Crystal; Space group; Theory; Result
BrCl2K; R-3m, No. 166; r2SCAN; ΔHf -1.20 eV/atom
CdMoTeO6 (cadmium telluromolybdate); P-421m, No. 113; r2SCAN+rVV10; "rms atomic displacement of cadmium per Cartesian direction at 298 K 0.097 angstrom; rms atomic displacement of molybdenum per Cartesian direction at 298 K 0.090 angstrom; rms atomic displacement of tellurium per Cartesian direction at 298 K 0.084 angstrom; rms atomic displacement of oxygen per Cartesian direction at 298 K 0.119 angstrom"